Calculated properties

Calculations on cubic zirconium carbide with r2SCAN meta-GGA yield a ⟨V_Bader⟩(Zr) of 11.5 Å³ and a ⟨V_Bader⟩(C) of 14.6 Å³.
With r2SCAN meta-GGA, we obtain for CaRh₂Sn (space group #123) a ⟨V_Bader⟩(Ca) of 11.1 Å³, a ⟨V_Bader⟩(Rh) of 20.1 Å³ and a ⟨V_Bader⟩(Sn) of 18.6 Å³.
Calculations on Y₃Mg₃Rh₂Ag (space group #189) with r2SCAN meta-GGA yield a ⟨V_Bader⟩(Y) of 17.1 Å³, a ⟨V_Bader⟩(Mg) of 8.1 Å³, a ⟨V_Bader⟩(Rh) of 38.0 Å³ and a ⟨V_Bader⟩(Ag) of 41.3 Å³.
Calculations on Sr3ZnO4 (space group Cmmm) with r2SCAN meta-GGA yield a ⟨V_Bader⟩(Sr) of 16.2 Å³, a ⟨V_Bader⟩(Zn) of 12.7 Å³ and a ⟨V_Bader⟩(O) of 15.8 Å³.
With r2SCAN+rVV10, we obtain for TaTeS (space group #11) a ⟨V_Bader⟩(Ta) of 14.0 Å³, a ⟨V_Bader⟩(Te) of 31.7 Å³ and a ⟨V_Bader⟩(S) of 24.3 Å³.
With r2SCAN meta-GGA, we obtain for Ag₂PdP₂O₇ (space group #15) a ⟨V_Bader⟩(Ag) of 18.2 Å³, a ⟨V_Bader⟩(Pd) of 20.5 Å³, a ⟨V_Bader⟩(P) of 2.9 Å³ and a ⟨V_Bader⟩(O) of 14.8 Å³.
With r2SCAN+rVV10, we obtain for RbNa₄I₅ (space group #12) a ⟨V_Bader⟩(Rb) of 28.1 Å³, a ⟨V_Bader⟩(Na) of 10.6 Å³ and a ⟨V_Bader⟩(I) of 57.5 Å³.
With r2SCAN+rVV10, we obtain for LiCeBi2 (space group P4/nmm) a ⟨V_Bader⟩(Li) of 3.8 Å³, a ⟨V_Bader⟩(Ce) of 24.0 Å³ and a ⟨V_Bader⟩(Bi) of 40.9 Å³.
Calculations on CdZn2(BO3)2 (space group P1) with r2SCAN meta-GGA yield a ⟨V_Bader⟩(Cd) of 15.0 Å³, a ⟨V_Bader⟩(Zn) of 10.5 Å³, a ⟨V_Bader⟩(B) of 1.5 Å³ and a ⟨V_Bader⟩(O) of 13.9 Å³.
Calculations on C9H24Al2N2 (space group P2/c) with r2SCAN+rVV10 yield a ⟨V_Bader⟩(N) of 9.4 Å³, a ⟨V_Bader⟩(H) of 6.9 Å³, a ⟨V_Bader⟩(Al) of 5.0 Å³ and a ⟨V_Bader⟩(C) of 12.4 Å³.
With r2SCAN meta-GGA, we obtain for Ca₂GeSi₂ (space group #12) a ⟨V_Bader⟩(Ca) of 14.7 Å³, a ⟨V_Bader⟩(Ge) of 27.2 Å³ and a ⟨V_Bader⟩(Si) of 28.3 Å³.
With r2SCAN+rVV10, we obtain for C19H16AuClN2 (space group Cc) a ⟨V_Bader⟩(N) of 11.3 Å³, a ⟨V_Bader⟩(H) of 6.4 Å³, a ⟨V_Bader⟩(Au) of 30.9 Å³, a ⟨V_Bader⟩(C) of 10.5 Å³ and a ⟨V_Bader⟩(Cl) of 33.7 Å³.